First-principles data

Crystal & Space group & System & Method & Remark & Result \\
\hline
beta-SrCN2 & R-3m & - & r²SCAN & - & average Bader volume per Sr atom 18.3 Å3; average Bader volume per C atom 8.4 Å3; average Bader volume per N atom 21.0 Å3 \\
Zr3Ti3Ge2As & P-62m & - & r²SCAN & - & volume 17.9 Å³/atom \\
amorphous Sb$_{20}$Se$_{32}$Si$_{13}$Te$_{35}$ & - & - & r2SCAN+rVV10 & a learned potential made the glass; this method failed its lab check; its conductivities tend to be low & Allen–Feldman thermal conductivity κ$_{AF}$ at 300 K 0.132 W/(m·K); heat diffusivity at 300 K 0.113 mm²/s \\
triclinic Sn$_2$NpTlCl$_8$ & P$\bar{1}$ & Sn-119 Moessbauer spectrometry & r²SCAN & - & isomeric shift of Sn referred to CaSnO$_3$ or SnO$_2$ 3.96 mm/s; quadrupole splitting (QS) at the Sn site 1.23 mm/s; EFG V$_{zz}$ (Sn) -14.7 ×10²¹ V/m²; (V$_{xx}$ − V$_{yy}$)/V$_{zz}$ at the Sn site 0.19 \\